Calculated properties

- intermetallic Cr2Os [No. 227]: DFT-PBE conventional cell volume (24 atoms) 296.6 Å³